Simulation summary

1. Cu2ZrGeO6 [#73]: r2SCAN total spin moment 0.00 μB/formula unit
2. Cr3Se8 [R-3]: r2SCAN total spin moment 8.01 μB/formula unit
3. K2Cu2PaS4 [#12]: r2SCAN total spin moment 0.00 μB/formula unit
4. MgSO4 [#63]: r²SCAN+rVV10 total spin moment 0.00 μB/formula unit
5. AgBe71 [#189]: PBEsol total spin moment 0.00 μB/formula unit
6. LiAgBeSiS4 [#7]: r²SCANh total spin moment 0.00 μB/formula unit
7. BiMn3(BO3)4 [#5]: r²SCAN+U total spin moment 4.0 μB/formula unit
8. ScZr7Ni4Pd4Sn8 [#44]: r2SCAN total spin moment 0.00 μB/formula unit
9. La4CuNiO8 [#65]: WC (remark: another spin order may be lower) total spin moment 0.75 μB/formula unit
10. half-Heusler DyPtSb: r2SCAN (remark: other calculations of this phase find no net moment) total spin moment 4.93 μB/formula unit
11. RbAuI2 [#10]: HSE06 total spin moment 0.00 μB/formula unit
12. BaPb3O3Cl2 [P1]: HSE06 total spin moment 0.00 μB/formula unit
13. BaAg2O4 [I41/a]: r2SCAN total spin moment 0.00 μB/formula unit
14. Y3In3Sb2O14 [#12]: r2SCAN total spin moment 0.00 μB/formula unit
15. Pu2Ni2In [#127]: PBEsol (remark: not the ground state) total spin moment 10.24 μB/formula unit
16. Li2MgVO4 [#10]: r²SCAN+U total spin moment 0.00 μB/formula unit
17. Ta2VS6 [#8]: r²SCAN+rVV10 total spin moment 0.00 μB/formula unit
18. Ca2MnMoO6 [#166]: r2SCAN total spin moment 0.00 μB/formula unit
19. Ti5Sn2Si [#140]: PBE total spin moment 0.00 μB/formula unit
20. HoIn3Te4 [#166]: r2SCAN (remark: 4f moments left out) total spin moment 0.00 μB/formula unit
21. LiPbF3 [R3c]: r2SCAN total spin moment 0.00 μB/formula unit
22. ThN [#194]: r2SCAN total spin moment 0.00 μB/formula unit
23. Th2Sb2AsS [#129]: r²SCAN+rVV10 total spin moment 0.00 μB/formula unit
24. RbTlS2 [#166]: r²SCAN+rVV10 total spin moment 0.00 μB/formula unit
25. FeGe2 [I4/mcm]: HSEsol (remark: in its own antiferromagnetic order) total spin moment 0.00 μB/formula unit
26. TeCl2F2 [#15]: r²SCAN+D4 total spin moment 0.00 μB/formula unit
27. CoNiAg14 [#65]: MN15-L (remark: another spin order may be lower) total spin moment 1.69 μB/formula unit
28. corundum-type V2O3 [R-3c]: r²SCAN-L (remark: other calculations of this phase find no net moment) total spin moment 4.0 μB/formula unit
29. ZnTiO3 [#74]: r2SCAN total spin moment 0.00 μB/formula unit
30. TiVMoB6 [#183]: r2SCAN total spin moment 0.00 μB/formula unit
31. BaPa2O6 [#12]: r2SCAN total spin moment 0.00 μB/formula unit
32. Zn2NBr [#33]: r²SCAN+rVV10 total spin moment 0.00 μB/formula unit